KNaTe in P4/nmm, tetragonal by LDA → volume of the unit cell 193.2 Å³, number of formula units Z 2, volume per atom 32.20 Å³
Y₃Ir₈Zn in R3m, rhombohedral by r²SCAN → volume of the unit cell (hexagonal axes, 36 atoms) 627.1 Å³, volume per atom 17.42 Å³
BaSn₂(OH)₆ in R3̄, rhombohedral by r²SCAN → volume of the unit cell (hexagonal axes) 628.2 Å³, number of atoms in the cell 45, volume per atom 13.96 Å³
3R graphite (carbon) by LDA → volume of the unit cell (hexagonal axes, 6 atoms) 51.00 Å³
Cr2GaN in R3m by GGA-PBEsol → volume of the unit cell (hexagonal axes) 128.8 Å³, number of atoms in the cell 12
La₂ScPt₃Al₄ in P4̄m2, tetragonal by r²SCAN → volume of the unit cell (10 atoms) 205.9 Å³
Sc₄NiPt₂Cu in R3̄m, rhombohedral by GGA-PBEsol → volume of the unit cell (hexagonal axes, Z = 3) 400.0 Å³, volume per atom 16.67 Å³
platinum(IV) sulfide (PtS₂) in P3̄m1, trigonal by PBE+D3(BJ) → volume of the unit cell 51.77 Å³, number of atoms in the cell 3